Simulation summary

We ran r2SCAN+rVV10 on Na3Sr2YbSb2As (Amm2) and found that its effective electron mass in the a direction is 0.11 mₑ, its electron effective mass along b is 0.92 mₑ and its me*[001] is 1.1 mₑ.